{"compound": "N1 O5 Sc6", "space_group": "Pmmm, orthorhombic", "method": "r²SCAN with the coupling to phonons", "linear specific heat coefficient at the r2SCAN level [mJ/(mol K²)]": 18.81}
{"compound": "titanium aluminum boride (TiAlB4)", "space_group": "P6/mmm, hexagonal", "method": "r²SCAN with the coupling to phonons", "linear specific heat coefficient at the r2SCAN level [mJ/(mol K²)]": 5.70}
{"compound": "Ta3Te2", "space_group": "I4/mmm", "method": "r²SCAN with the coupling to phonons", "linear specific heat coefficient at the r2SCAN level [mJ/(mol K²)]": 8.42}
{"compound": "D022 TaPt3", "method": "r²SCAN with the coupling to phonons", "linear specific heat coefficient at the r2SCAN level [mJ/(mol K²)]": 3.90}
{"compound": "C3 Si1 Ti4", "space_group": "R-3m, rhombohedral", "method": "r²SCAN with the coupling to phonons", "linear specific heat coefficient at the r2SCAN level [mJ/(mol K²)]": 3.98}
{"compound": "PrPdSn", "space_group": "P-62m", "method": "r²SCAN with the coupling to phonons", "linear specific heat coefficient at the r2SCAN level [mJ/(mol K²)]": 2.71}
{"compound": "Pb2La4I3", "space_group": "P-3m1", "method": "r²SCAN with the coupling to phonons", "linear specific heat coefficient at the r2SCAN level [mJ/(mol K²)]": 7.10}
{"compound": "strontium nickel phosphide (SrNi2P2)", "space_group": "I4/mmm, tetragonal", "method": "r²SCAN with the coupling to phonons", "linear specific heat coefficient at the r2SCAN level [mJ/(mol K²)]": 11.01}
{"compound": "zirconium ruthenium carbide (ZrRu3C)", "space_group": "Pm-3m, cubic", "method": "r²SCAN with the coupling to phonons", "linear specific heat coefficient at the r2SCAN level [mJ/(mol K²)]": 3.84}